NiAl3 in Cmcm was studied in DFT-r2SCAN, where its total spin moment equals 0.00 μB per formula unit. HoKS<sub>2</sub> in R-3m was studied in PBEsol+SOC (remark: not the ground state), where its total spin moment equals 3.87 μB per formula unit. cubic Cl<sub>3</sub>CsHg was studied in HSE06+D3, where its total spin moment equals 0.00 μB per formula unit. Within DFT-PBEsol, CrLaO6Te in P-31c (remark: other calculations of this phase find no net moment) is found to have a total spin moment of 3.00 μB per formula unit. ClNPr<sub>2</sub> in P6<sub>3</sub>/mmc was studied in vdW-DF3-opt2 (remark: 4f moments left out), where its total spin moment equals 0.00 μB per formula unit. MoAu3P2 in Cmc21 was studied in r²SCAN+rVV10, where its total spin moment equals 0.00 μB per formula unit. Within DFT-PBEsol, LiMo<sub>6</sub>N<sub>12</sub>V<sub>3</sub> in P2<sub>1</sub>/c is found to have a total spin moment of 1.77 μB per formula unit. Within ωB97X, Mo<sub>2</sub>Se<sub>2</sub>Te<sub>4</sub>V in P3m1 is found to have a total spin moment of 1.00 μB per formula unit. Within r²SCAN+rVV10, BaBi<sub>2</sub>Pb<sub>2</sub>Sb<sub>2</sub> in R-3m is found to have a total spin moment of 0.00 μB per formula unit. ZnGe<sub>2</sub>(NH<sub>3</sub>)<sub>2</sub>(CH<sub>3</sub>)<sub>2</sub>S<sub>4</sub> in I2<sub>1</sub>2<sub>1</sub>2<sub>1</sub> was studied in DFT-HSE06, where its total spin moment equals 0.00 μB per formula unit. Within DFT-HSE06, K<sub>4</sub>O<sub>12</sub>W<sub>3</sub>Zn in P2<sub>1</sub>2<sub>1</sub>2<sub>1</sub> is found to have a total spin moment of 0.00 μB per formula unit. MnNi<sub>6</sub>Sn in P4/mmm was studied in AM05 (remark: another spin order may be lower), where its total spin moment equals 4.50 μB per formula unit. Within DFT-HSE06, GdNiO<sub>3</sub> in R-3c is found to have a total spin moment of 8.0 μB per formula unit. Within r²SCAN+rVV10, Br<sub>2</sub>HPa in R3m is found to have a total spin moment of 2.0 μB per formula unit. ZnNi2SbO6 in R3 was studied in DFT-r2SCAN, where its total spin moment equals 0.00 μB per formula unit. Within r²SCAN+U, Fe<sub>11</sub>O<sub>16</sub> in C222<sub>1</sub> is found to have a total spin moment of 14.00 μB per formula unit. Within DFT-HSE06, La3SnN2 in C2/m (remark: the magnetic order is undecided) is found to have a total spin moment of 0.45 μB per formula unit. Within DFT-r2SCAN, GePtSr in P2<sub>1</sub>3 is found to have a total spin moment of 0.00 μB per formula unit. AgF<sub>6</sub>HgRb<sub>2</sub> in Fm-3m was studied in DFT-r2SCAN, where its total spin moment equals 0.00 μB per formula unit. FeI<sub>4</sub>Rb<sub>2</sub> in P-1 was studied in r²SCAN+U+rVV10, where its total spin moment equals 0.00 μB per formula unit. Within r²SCAN+U+rVV10, ZnInVCl6 in C2 is found to have a total spin moment of 2.00 μB per formula unit. Within r²SCAN+rVV10, BaGdCuSe3 in Cmcm is found to have a total spin moment of 0.00 μB per formula unit. Within r²SCAN+rVV10, CsHf<sub>2</sub>LuO<sub>6</sub> in P-3m1 is found to have a total spin moment of 0.00 μB per formula unit. Cl<sub>12</sub>La<sub>7</sub>Pd in P-1 was studied in r²SCAN+rVV10, where its total spin moment equals 3.0 μB per formula unit.